Simulation summary

- AuZr<sub>2</sub> [I4/mmm], temperature: 300: self-consistent phonons (a learned potential corrected by r²SCAN, on DFT's structure as the potential relaxed it when warm) SCPH vibrational entropy S<sub>vib</sub> at room temperature (r2SCAN-corrected potential) 125.1 J/(mol K), anharmonicity measure σ^A at room temperature without zero-point motion (SCPH, r2SCAN-corrected potential) 0.28
- Al<sub>9</sub>Sc<sub>2</sub>Y [P4/mmm], temperature: 300: self-consistent phonons (a learned potential corrected by r²SCAN, on DFT's structure as the potential relaxed it when warm) SCPH vibrational entropy S<sub>vib</sub> at room temperature (r2SCAN-corrected potential) 290 J/(mol K), temperature above which the structure is dynamically stable by SCPH with a machine-learning potential corrected to r2SCAN 0.0 K, anharmonicity measure σ^A at room temperature without zero-point motion (SCPH, r2SCAN-corrected potential) 0.14